First-principles data

Within DD-r2SCANH with spin-orbit coupling, LaO4Y (space group Cm, monoclinic) is found to have a DD-r²SCANH direct–fundamental gap difference Eg,dir − Eg of 0.03 eV.